Ba$_3$TiS$_5$ (I4/mcm), point defect V$_{Ba}$, Wyckoff position 8h (0.16, 0.66, 0); r²SCAN+rVV10 with HSE06 band edges (remark: further charges may be stable); number of unpaired electrons (q = +2): 0.00; number of unpaired electrons (q = 0): 0.00; number of unpaired electrons (q = -1): 1; number of unpaired electrons (q = -2): 0.00
Y6Pt13Ga4 (Im-3m); r2SCAN meta-GGA; √⟨u²⟩ per Cartesian component for Y at 0 K: 0.039 Å; √⟨u²⟩ per Cartesian component for Pt at 0 K: 0.031 Å; √⟨u²⟩ per Cartesian component for Ga at 0 K: 0.042 Å